Formula	Symmetry	System	Functional	V/N [Å³ per atom]
BiHgSr2P	P2_1/m, No. 11	-	r²SCAN+rVV10	32
In4Al2PBi5	P3m1, No. 156	-	PET-OMAD-S (machine-learned potential)	34
LiVF3	R3c	-	r²SCAN+U	11
Ga2ZnV	I-4m2, No. 119	-	PET-OMAD-S (machine-learned potential)	14
CoK3Cs3F8	C2/m, No. 12	-	r²SCAN+U	22
Er6PdCl10	P-1	-	r²SCAN+rVV10	26
CuCN	P6mm	-1.2% biaxial strain in the (11-20) plane	r2SCAN	15
AgScTe2	P-42_1m, No. 113	-	LDA	24
Y2Ni3PtGa4	P-4m2	-	r2SCAN	16
AlSc3Se3S3	R3, No. 146	-	HSE06	22
VHf3P4	P3m1, No. 156	-	r2SCAN	17
Mg2AgCs2F7	I4/mmm, No. 139	-	r2SCAN	16